Simulation summary

MgPd₂Ga (space group #225)
functional: r²SCAN
distance to the convex hull: 0.0 meV per atom
energy of cohesion: 3.90 eV atom⁻¹
total DOS at the Fermi energy: 0.37 per eV per atom
γ_bare: 3.52 mJ/(mol K²)
calculated density: 8.56 g/cm3

Mn₂GaSe₄ (space group #227)
functional: r²SCAN
distance to the convex hull: 35 meV per atom
energy of cohesion: 3.54 eV atom⁻¹
total DOS at the Fermi energy: 0.29 per eV per atom
γ_bare: 4.83 mJ/(mol K²)
calculated density: 5.29 g/cm3

Gd₂CuZnAs₂O₂ (space group #115)
functional: r²SCAN
distance to the convex hull: 0.0 meV per atom
energy of cohesion: 5.04 eV atom⁻¹
total DOS at the Fermi energy: 0.17 per eV per atom
γ_bare: 3.28 mJ/(mol K²)
calculated density: 7.58 g/cm3

RuV₂Te₆ (space group #15)
functional: r²SCAN+rVV10
distance to the convex hull: 206 meV per atom
energy of cohesion: 3.81 eV atom⁻¹
total DOS at the Fermi energy: 0.29 per eV per atom
γ_bare: 6.21 mJ/(mol K²)
calculated density: 6.24 g/cm3
formation energy E_f calculated with spin–orbit coupling (SOC): -0.290 eV atom⁻¹

Ba₃EuNb₂O₉ (space group #164)
functional: r²SCAN
distance to the convex hull: 0.0 meV per atom
energy of cohesion: 6.31 eV atom⁻¹
total DOS at the Fermi energy: 0.28 per eV per atom
γ_bare: 9.8 mJ/(mol K²)
calculated density: 6.47 g/cm3

AgAu2 (space group I41/amd)
functional: r²SCAN
distance to the convex hull: 1 meV per atom
energy of cohesion: 3.30 eV atom⁻¹
total DOS at the Fermi energy: 0.27 per eV per atom
γ_bare: 1.92 mJ/(mol K²)
calculated density: 15.96 g/cm3
formation energy E_f calculated with spin–orbit coupling (SOC): -0.063 eV atom⁻¹

Ba2SrSi6 (space group P6/mmm)
functional: r²SCAN
distance to the convex hull: 76 meV per atom
energy of cohesion: 4.13 eV atom⁻¹
total DOS at the Fermi energy: 0.57 per eV per atom
γ_bare: 12.15 mJ/(mol K²)
calculated density: 4.01 g/cm3

Ca₂RhGe₂ (space group #127)
functional: r²SCAN
distance to the convex hull: 92 meV per atom
energy of cohesion: 4.18 eV atom⁻¹
total DOS at the Fermi energy: 0.35 per eV per atom
γ_bare: 4.10 mJ/(mol K²)
calculated density: 5.31 g/cm3

Rb₃K₂US₆ (space group #12)
functional: r²SCAN+rVV10
distance to the convex hull: 72 meV per atom
energy of cohesion: 3.78 eV atom⁻¹
total DOS at the Fermi energy: 0.84 per eV per atom
γ_bare: 23.8 mJ/(mol K²)
calculated density: 3.44 g/cm3
formation energy E_f calculated with spin–orbit coupling (SOC): -1.395 eV atom⁻¹

Ca₃CuAu₆Ge₄ (space group #44)
functional: r²SCAN
distance to the convex hull: 22 meV per atom
energy of cohesion: 3.81 eV atom⁻¹
total DOS at the Fermi energy: 0.32 per eV per atom
γ_bare: 10.5 mJ/(mol K²)
calculated density: 10.08 g/cm3
formation energy E_f calculated with spin–orbit coupling (SOC): -0.521 eV atom⁻¹

Ta₂Nb (space group #139)
functional: r²SCAN
distance to the convex hull: 8 meV per atom
energy of cohesion: 7.45 eV atom⁻¹
total DOS at the Fermi energy: 1.30 per eV per atom
γ_bare: 9.21 mJ/(mol K²)
calculated density: 13.96 g/cm3
formation energy E_f calculated with spin–orbit coupling (SOC): -0.002 eV atom⁻¹

CoRuIr₂ (space group #123)
functional: r²SCAN
distance to the convex hull: 44 meV per atom
energy of cohesion: 6.31 eV atom⁻¹
total DOS at the Fermi energy: 0.88 per eV per atom
γ_bare: 8.28 mJ/(mol K²)
calculated density: 17.04 g/cm3
formation energy E_f calculated with spin–orbit coupling (SOC): 0.003 eV atom⁻¹

LiBaPb₂ (space group #11)
functional: r²SCAN
distance to the convex hull: 0.0 meV per atom
energy of cohesion: 2.90 eV atom⁻¹
total DOS at the Fermi energy: 0.39 per eV per atom
γ_bare: 3.72 mJ/(mol K²)
calculated density: 7.22 g/cm3
formation energy E_f calculated with spin–orbit coupling (SOC): -0.634 eV atom⁻¹

Ca₂Pt₂ZnIn₃ (space group #8)
functional: r²SCAN
distance to the convex hull: 19 meV per atom
energy of cohesion: 3.79 eV atom⁻¹
total DOS at the Fermi energy: 0.42 per eV per atom
γ_bare: 7.92 mJ/(mol K²)
calculated density: 8.39 g/cm3
formation energy E_f calculated with spin–orbit coupling (SOC): -0.756 eV atom⁻¹

EuAmZr2O7 (space group Imma)
functional: r²SCAN
distance to the convex hull: 0.0 meV per atom
energy of cohesion: 6.79 eV atom⁻¹
total DOS at the Fermi energy: 0.56 per eV per atom
γ_bare: 14.5 mJ/(mol K²)
calculated density: 7.62 g/cm3
formation energy E_f calculated with spin–orbit coupling (SOC): -3.564 eV atom⁻¹

Te₃Se₄ (space group #12)
functional: r²SCAN+rVV10
distance to the convex hull: 127 meV per atom
energy of cohesion: 2.51 eV atom⁻¹
total DOS at the Fermi energy: 0.29 per eV per atom
γ_bare: 4.76 mJ/(mol K²)
calculated density: 5.48 g/cm3
formation energy E_f calculated with spin–orbit coupling (SOC): 0.112 eV atom⁻¹